First-principles data

r2SCAN+rVV10 gives C20H28S4 in P-1 a B/G of 1.94, a compressional wave velocity of 3.67 km/s, a sound velocity vT (shear mode) of 2.03 km/s, a mean sound speed of 2.26 km/s, a Debye characteristic temperature of 321 K and an amorphous limit of the lattice thermal conductivity of 0.98 W/(m·K).